Calculated properties

Crystal, Space group, Method, Remark, Result
CaSi on AlGaAs2(001), -, r²SCAN with HSE06 band edges, this method failed a lab check: a barrier's change between two contacts on one III–V crystal; this method failed a lab check: a barrier's change between two nitrides or other such compounds on Si or Ge, electron barrier 0.78 eV; hole barrier 0.96 eV
ScRu₄Ga₄, I4mm, DFT-r2SCAN, -, formation energy -0.4 eV/atom